First-principles data

We ran r2SCAN+rVV10 on Rb2K2P3 in Cmcm and found that its hole mass parallel to the c-axis is 1.1 mₑ, its hole effective mass along the a axis is 3.5 mₑ and its hole effective mass along b is 6.8 mₑ.

We ran r2SCAN+rVV10 on CaBi2O4 in C2/m and found that its crystallographic density Dx is 7.39 g/cc, its signed distance to the hull of all other phases (positive above) is 28 meV atom⁻¹ and its cohesive energy per atom is 4.54 eV/atom.

We ran r2SCAN+rVV10 on C9H6O3W in #11 and found that its electron mass 20° off the [10−1] direction is 1.7 mₑ, its me*[010] is 2.2 mₑ and its electron mass 13° off the [101] direction is 4.1 mₑ.

We ran r2SCAN+U on Ca2NiPtO6 in #12 and found that its average QTAIM atomic volume of Ca is 11.5 Å^3, its average QTAIM atomic volume of Ni is 8.2 Å^3, its average QTAIM atomic volume of Pt is 11.2 Å^3 and its average QTAIM atomic volume of O is 12.0 Å^3.

We ran DFT-r2SCAN on PdGeSbO6 in C2/c and found that its magnitude of ms(Pd) with SOC is 0.62 Bohr magnetons and its net spin magnetic moment including spin–orbit interaction is 1.00 μB per formula unit.

When Nb4Ni2In5 in #10 is calculated with DFT-r2SCAN, the computed electronic band gap is 0.00 eV.

We ran r2SCAN+U on BaNi(CO3)2 in #166 and found that its conduction-band effective mass parallel to the ab plane is 2.5 mₑ.

We ran r2SCAN+rVV10 on CrPSe2S2 in #12 and found that its E_hull is 0.0 meV atom⁻¹, its cohesive energy per atom is 3.67 eV/atom and its crystallographic density Dx is 3.85 g/cc.

We ran r2SCAN+rVV10 on C10H14DyN3O10 in #2 and found that its E_form is -0.56 eV/atom.

When sodium orthoantimonate in #13 is calculated with DFT-r2SCAN (remark: without LO-TO splitting), the highest Γ-point phonon frequency is 664 cm^-1.

We ran DFT-r2SCAN on In5Ga2Sn2 in #12 and found that its E_form is 0.06 eV/atom.

We ran DFT-HSE06 on Pt3Te2 in #155 and found that its E_form is -0.40 eV/atom.

We ran DFT-r2SCAN on Hf4CoNi in #97 and found that its (ρλ)_max (worst transport axis) is 26.6 ×10⁻¹⁶ Ω m² and its degree of spin polarization of the current is -38 %.

We ran DFT-r2SCAN on NaPt5Ge2 in #71 and found that its computed energy gap including spin-orbit interaction is 0.00 eV.

When the P-3m1 ZrS2 (0001)/P-3m1 SrMg2Bi2 (0001) interface is calculated with r2SCAN+rVV10 with HSE06 band edges, the valence-band offset (ZrS2 minus SrMg2Bi2) is -1.80 eV and the conduction-band offset (ZrS2 minus SrMg2Bi2) is -0.698 eV.

When CuAgAlFeS4 in #82 (superlattice, 1/1 stacking) is calculated with SevenNet-l3i5 (machine-learned potential) (remark: not the ground state), the E_form is -0.51 eV/atom.